First-principles data

Ba2SrSO6 (Fm-3m) by DFT (PBEsol) → cell volume (Z = 4) 538.5 Å³, volume per atom 13.46 Å³